LaPtO3 [Pbcm] / r²SCAN / stiffness matrix element C11 150 GPa / stiffness matrix element C12 72.6 GPa / stiffness matrix element C13 96.0 GPa / stiffness matrix element C22 159 GPa / stiffness matrix element C23 88.0 GPa / stiffness matrix element C33 286 GPa
Hf2RhIr [Cmcm] / r²SCAN / stiffness matrix element C11 258 GPa / stiffness matrix element C12 140 GPa / stiffness matrix element C13 192 GPa / stiffness matrix element C22 288 GPa / stiffness matrix element C23 156 GPa / stiffness matrix element C33 286 GPa
Ni3CrTe4 [P-43m] / r²SCAN / stiffness matrix element C11 66.7 GPa / stiffness matrix element C12 32.2 GPa / stiffness matrix element C44 23.6 GPa
CuCo2(PO4)2 [P-1] / r²SCAN+U / stiffness matrix element C44 49.5 GPa / stiffness matrix element C55 41.4 GPa / stiffness matrix element C66 60.1 GPa / stiffness matrix element C14 -18.3 GPa / stiffness matrix element C15 27.4 GPa / stiffness matrix element C16 -3.2 GPa